Calculated properties

Q: What does r²SCAN with HSE06 band edges give for a Mg substitutional on Al in GaAl3O6 in P-1, No. 2 (Wyck. 2i, x/a = 0.32, y/b = 0.08, z/c = 0.68) (remark: further charges may be stable)?
A: The zero phonon line (electron capture at charge 0) is 4.36 eV, the relaxation energy (electron capture at charge 0) is 1.26 eV, the mean phonon energy (electron capture at charge 0) is 68 meV, the lower bound on the Huang Rhys factor (electron capture at charge 0) is 18.6, the classical barrier to nonradiative capture (electron capture at charge 0) is 1.91 eV and the emission peak if radiative (electron capture at charge 0) is 3.10 eV.

Q: What does DFT (r2SCAN) give for YIn2Ga2 in I4/mmm, No. 139?
A: The density of states within about 0.2 eV of the Fermi level is 0.346 states/eV per atom.

Q: What does DFT (r2SCAN) give for Mg4SnGe in R-3m (at 300 K)?
A: The frequency below which heat is carried (50%) is 68 cm-1 and the frequency below which heat is carried (90%) is 201 cm-1.

Q: What does hybrid DFT (HSE06) give for CuInSn in F-43m, No. 216 (remark: doubtful: it includes the strain energy of another functional's geometry)?
A: The energy of formation is -0.02 eV per atom.

Task: estimate the r²SCAN+D3(BJ) result for SnPt2S4Se2 in P3m1, No. 156 (+3% [1-100] uniaxial strain).
Answer: volume 21.0 Å³ per atom

Q: What does DFT (r2SCAN) give for CeNiRhSi2 in P4/nmm, No. 129?
A: The mean Bader basin volume (Ce) is 18.6 Å³, the mean Bader basin volume (Ni) is 14.7 Å³, the mean Bader basin volume (Rh) is 18.4 Å³ and the mean Bader basin volume (Si) is 14.1 Å³.

Task: estimate the DFT (r2SCAN) result for Zn13Al3 in Amm2, No. 38.
Answer: volume 14.8 Å³ per atom

Q: What does the study of a defect (r²SCAN+rVV10, against HSE06's band edges, with one trapped carrier's self-interaction removed) give for a N substitutional on O in TiGeO3 in R-3, No. 148?
A: The defect's formation energy in mid-gap, under the growth that favours it is 1.48 eV.

Task: estimate the hybrid DFT (HSE06) result for a H interstitial in Sr3CaO4 in Cmmm, No. 65.
Answer: transition level above valence band (+1/-1) 3.45 eV and transition level below conduction band (+1/-1) 1.36 eV

Task: estimate the r²SCAN+rVV10 result for C16H17NO in P21, No. 4.
Answer: distance to the next valence band 0.14 eV

Task: estimate the r²SCAN, for the best-conducting or the mean polarisation result for Ti4N5 in I4/m (wavelength: 633, thickness: 10).
Answer: energy of the lowest plasmon for the best-conducting or the mean polarisation 1.21 eV

Q: What does DFT-PBEsol give for Ti3Zn2CuGa6 in C2/m, No. 12?
A: The energy of formation is -0.43 eV per atom.

Task: estimate the DFT-PBEsol result for Hf2TiRu3Al6 in Imm2, No. 44.
Answer: transverse speed of sound in a polycrystal 2.328 km/s and elastic Debye temperature 316.9 K

Task: estimate the HSE06+SOC result for negative charge carriers (e⁻) in Ba2ZrGeO6 in Fm-3m, No. 225.
Answer: Seebeck coefficient at 300 K (doping 1e+18 per cm³) -528 μV/K, Seebeck coefficient at 300 K (doping 1e+19 per cm³) -335 μV/K, Seebeck coefficient at 300 K (doping 1e+20 per cm³) -174 μV/K and Seebeck coefficient at 300 K (doping 1e+21 per cm³) -71 μV/K

Task: estimate the DFT (r2SCAN) result for Ta4SiTe4 in Pbam, No. 55 (remark: without spin-orbit coupling).
Answer: calculated band gap 0.00 eV

Q: What does r²SCAN+D3 give for SrMgSnSe4 in Fdd2, No. 43?
A: The energy of formation is -1.30 eV per atom.

Task: estimate the r²SCAN+U+rVV10 shifted to the HSE06 gap result for RbVI3 in P63cm, No. 185.
Answer: refractive index at long wavelengths 1.96, electronic permittivity 3.85, refractive index at 589 nm 2.02, birefringence at long wavelengths 0.034, birefringence at 589 nm 0.040 and Abbe number 23

Q: What does DFT (r2SCAN) give for SbTe4 in R-3m, No. 166?
A: The root-mean-square Fermi velocity is 9.76 10⁵ m/s, the plasma frequency along a is 6.44 eV, the plasma frequency along b is 6.44 eV and the plasma frequency along c is 5.67 eV.

Task: estimate the r²SCAN+rVV10 result for Y3HgTe2 in Immm, No. 71.
Answer: density 6.96 g/cm³, energy above competing phases 9 meV/atom, cohesive energy 4.38 eV/atom and states at Fermi level 0.38 per eV per atom

Q: What does DFT-PBEsol give for Sr3PtO4 in I4/mmm, No. 139?
A: The shear modulus (Hill average) is 39.83 GPa, the Young's modulus (Hill average) is 106.0 GPa, the elastic constant C11 is 267.6 GPa, the elastic constant C12 is 137.7 GPa and the elastic constant C13 is 21.30 GPa.

Task: estimate the DFT (r2SCAN) result for Pd2AgAl3 in P4/mmm.
Answer: states at the Fermi level 0.24 per eV per atom

Task: estimate the r²SCAN+U result for K2LiMnO4 in C2/m, No. 12.
Answer: energy above hull 11 meV/atom and density 2.88 g/cm³

Q: What does hybrid DFT (HSE06) give for NbTe3I in C2/c, No. 15?
A: The calculated least direct gap is 1.02 eV.

Q: What does DFT (r2SCAN) give for Sr2PtCu3 in Pmm2, No. 25?
A: The permittivity at 633 nm (ε1) is 0.10 and the permittivity at 633 nm (ε2) is 12.